Simulation summary

HSE06 gives Cs3KAg2P2 (space group Pm) a cell volume V of 273.3 Å³ and a number of atoms in the cell of 8.